4H-carborundum, complex formed by gallium on the silicon site and scandium on the silicon site; hybrid DFT (HSE06); total magnetisation (charge state -1): 1 μ_B; total magnetisation (charge state -2): 0 μ_B
MnCuSb2 (space group Amm2); DFT (r2SCAN); volume magnetization μ0M: 0.55 T; spin polarisation at the Fermi level: -2 %
Bi2Si3O9 (space group P63/m); DFT (r2SCAN); clamped-ion permittivity ε∞ computed with the r2SCAN functional: 3.44
Ba2InTaO6 (space group Fm-3m), W on Ta's site; r2SCAN with HSE06 band edges (remark: further charges may be stable); unpaired-spin count for q = +1: 0.00; unpaired-spin count for q = 0: 1; unpaired-spin count for q = -1: 2
ZrPdAuAl (space group P63mc); DFT (r2SCAN); 450 nm reflectance: 52 %; 550 nm reflectance: 47 %; 633 nm reflectance: 42 %; 650 nm reflectance: 41 %
Ce5AgSn3 (space group P63/mcm), (10-10) surface, Sn-terminated, with Ce beneath; DFT (r2SCAN); γ_surf: 0.9 J m⁻²
Sr3As4 (space group Fdd2); r2SCAN and r2SCAN+rVV10; electronic part of the relative permittivity (εel): 9.70; ε_ionic: 5.89; refraction index: 3.11; birefringence: 0.517; reflectance R (hν < Eg): 0.264; electronic polarizability: 35.1 Å³ per formula unit
LiZrPdAl (space group P4/nmm); DFT (r2SCAN); mass density: 5.916 g/cm³; avg. NN distance rNN: 2.761 Å
CuIn3P2Te2 (space group P-4m2); hybrid DFT (HSE06); calculated direct band gap: 0.81 eV; calculated energy gap including spin-orbit interaction: 0.63 eV
BaSr4Zn5 (space group P4/mmm); DFT (r2SCAN); enthalpy of formation: -0.2 eV/atom
La2Rh5B4 (space group Fmmm), (011) surface; DFT (r2SCAN); γ_surf: 1.7 J m⁻²
scheelite-type holmium chromate(V); r2SCAN+U; Néel temperature excluding 4f moments: 6.9 K; molecular-field ordering temperature without the contribution of the 4f moments: 9.5 K; Curie-Weiss temperature ΘCW (4f moments not included): 5.4 K; bandwidth of the spin-wave dispersion: 10 meV; maximum magnon propagation speed: 1.0 km s⁻¹; slowest magnon speed: 0.81 km s⁻¹
Sr2MnZrO6 (space group Fm-3m), (311) surface, ending in SrO (out of SrO3) over Mn and, on the other side, ending in 2 O (out of SrO3) over Zr; r2SCAN+U; surface energy averaged over both terminations: 1.71 J m⁻²; energy of filled surface states above the top of the valence band: 0.56 eV; depth of empty surface states below the conduction band minimum: 0.47 eV; average tensile surface stress (τ11 + τ22)/2: -0.1 N/m
Mg12PdIn3 (space group P4/mmm); DFT (r2SCAN); σ_abs/V for a small spherical nanoparticle in water at λ = 400–700 nm: 8.8 μm²/μm³; σ_abs/V for a small spherical nanoparticle in water at λ = 700–1350 nm: 1.8 μm²/μm³
V2MnIr2CuAl2 (space group P-4m2), 193Ir Mössbauer spectrum; DFT (r2SCAN); ⟨δ⟩ relative to Ir metal: 1.24 mm/s
Mn2Rh2O7 (space group Fd-3m); hybrid DFT (HSE06); calculated single-spin-channel band gap: 4.15 eV
Sr2ZnO2Br2 (space group I4/mmm); r2SCAN + SOC; valence-band spin-splitting energy: 0.00 meV; linear spin-splitting coefficient for holes: 0.00 eV Å; spin-orbit-induced spin splitting in the conduction band: 0.00 meV; k-linear conduction-band spin-splitting coefficient: 0.00 eV Å
NaCaSiO3(OH) (space group P21), phosphorus on the silicon site; hybrid DFT (HSE06); (1+/1-) CTL above the VBM: 5.24 eV; (1+/1-) CTL below the CBM: 1.06 eV
Mg2Pt9Ge (space group P4/mmm); DFT (r2SCAN); Pt 5d electron count per atom (filled states): 9.0; band center ε_5d − EF of occupied Pt states: -3.38 eV; Ge 4s electron count per atom (filled states): 1.6; band center ε_4s − EF of occupied Ge states: -8.52 eV; Ge 4p electron count per atom (filled states): 2.6; band center ε_4p − EF of occupied Ge states: -5.33 eV
Zr2Se (space group Pnnm), (010) surface, Zr-terminated, with ZrSe beneath; DFT (r2SCAN); work function φ: 3.8 eV
Ca2PdGa6 (space group C2/m); DFT (r2SCAN); mean Ca Bader volume: 14.0 Å^3; mean Pd Bader volume: 22.7 Å^3; mean Ga Bader volume: 20.2 Å^3
Al3B2As5 (space group Imm2); DFT (PBEsol) (remark: doubtful); static k value: 12
Y3Ge5(0001)/Ge(111) contact with B dopant atoms on interfacial Ge sites, 1.2 × 10¹⁴ atoms per square centimeter; DFT (r2SCAN) (remark: an idealized interface; this method failed its lab check); energy on the substitutional site in the interior of Ge relative to the main interface site: 0.37 eV; energy at the substitutional site in the sixth Ge atomic layer relative to the main interface site: 0.20 eV; energy for Ge-site substitution in the third atomic layer of Ge with respect to the main interfacial site: 0.00 eV; energy at the substitutional site in the second Ge atomic layer relative to the main interface site: 0.32 eV; energy difference ΔE for Ge-site substitution in the first Ge atomic layer, measured from the main interface site: 0.78 eV
C5H9N2NaO6 (space group P-1); r2SCAN+rVV10; average net Bader charge per Na atom: 0.90 e; average net Bader charge per C atom: 0.44 e; average net Bader charge per O atom: -1.02 e; average net Bader charge per N atom: -0.52 e; average net Bader charge per H atom: 0.45 e
BaAu2GeTe4 (space group I222); r2SCAN + SOC (remark: The undoped crystal's own electrons and holes change the coefficient by 10 μV/K or more up to 10¹⁹ per cm³ at 300 K, up to 10²⁰ at 600 K and up to 10²⁰ at 900 K, and the second set's often at heavier doping and lower temperature too. Those values hang on the overlap, and on giving electrons and holes the same relaxation time. r2SCAN can close a real gap. HSE06 gives these bands a gap of 0.11 eV); Seebeck coefficient along c at zero doping and T = 300 K: -16 μV/K; Seebeck coefficient along c at zero doping and T = 600 K: -11 μV/K; Seebeck coefficient along c at zero doping and T = 900 K: -12 μV/K
C8H10N4Se2 (space group C2/c); r2SCAN+rVV10 shifted to the HSE06 gap; n(589 nm) at 40° from the a axis: 1.87; refractive index at 589 nm for light polarized along b: 2.01; n(589 nm) at 48° from c: 2.08
Ta2W3 (space group P4/mmm); DFT (r2SCAN); bulk modulus B0: 271 GPa
Li2Ni2GaAlO6 (space group C2); r2SCAN+U (remark: without scattering by spins); a-axis lattice thermal conductivity κ_lat at 300 K (r2SCAN+U, phonon BTE): 10.28 W m⁻¹ K⁻¹; lattice thermal conductivity along the b axis at 300 K (BTE, r2SCAN+U): 9.39 W m⁻¹ K⁻¹; c-axis lattice thermal conductivity at 300 K from the Boltzmann transport equation with r2SCAN+U: 8.50 W m⁻¹ K⁻¹; largest principal value of the r2SCAN+U BTE lattice thermal conductivity tensor at 300 K: 10.29 W m⁻¹ K⁻¹; κl,avg (300 K, isotopically pure, BTE, r²SCAN+U): 9.38 W m⁻¹ K⁻¹
BaSr2O3 (space group P-3m1); DFT (r2SCAN); binding energy Eb of the Frohlich hole polaron: 272 meV; electron polaron binding energy (Fröhlich model): 153 meV
CoPt(NH3)4(C2O4)2·4H2O (space group I222); r2SCAN+U+rVV10 shifted to the HSE06 gap; refractive index along the a axis at 589 nm: 1.55; refractive index at 589 nm for light polarized along b: 1.60; refractive index along the c axis at 589 nm: 1.74
Fr3GeF7 (space group P4/mbm); DFT (r2SCAN); Vzz at the Ge nucleus: -0.52 ×10²¹ V/m²; EFG asymmetry (Ge): 0.91; Ge NQCC (absolute value): 2.44 MHz; position of the highest-frequency peak in the germanium NQR spectrum: 0.379 MHz
CoNiGa2 (space group P4mm); DFT (r2SCAN); calculated E_gap: 0.0 eV